First-principles data

Calculations on CaH6MgRu (space group F-43m) with HSE06 hybrid DFT yield a calculated largest energy gap near the Fermi level of 4.173 eV and a calculated energy gap between occupied and unoccupied states of 4.173 eV.
Calculations on barium nickel tantalate (space group P-3m1) with revPBE+D3 (remark: in its own antiferromagnetic order) yield a net magnetic moment μ of 0.00 μB per atom.